Na4Li5(BO3)3 in C2/c
functional: r2SCAN
r2SCAN band gap before spin-orbit correction: 4.67 eV

Pb2Fe(CN)6 (lead hexacyanoferrate(II)) in P-3
functional: r2SCAN
r2SCAN band gap before spin-orbit correction: 3.75 eV

K2NiS2 in Immm
functional: r2SCAN
r2SCAN band gap before spin-orbit correction: 0.95 eV

stannite-type silver zinc tin sulfide
functional: r2SCAN
r2SCAN band gap before spin-orbit correction: 0.67 eV

Cs4Mg3F10 in Cmce
functional: r2SCAN
r2SCAN band gap before spin-orbit correction: 7.36 eV

RuSe2Br6 in C2/m
functional: r2SCAN
r2SCAN band gap before spin-orbit correction: 1.14 eV

K3Ca3IO8 in R-3m
functional: r2SCAN
r2SCAN band gap before spin-orbit correction: 1.24 eV

Bi2TeS2 in R3m
functional: r2SCAN
r2SCAN band gap before spin-orbit correction: 0.96 eV